Calculated properties

formula & space group & functional & mean Bader charge (Tl) [e] & mean Bader charge (Sn) [e] & mean Bader charge (Te) [e] \\
\hline
monoclinic Sn3 Te4 Tl2 & C2/m & r2SCAN+rVV10 & 0.38 & 0.67 & -0.69 \\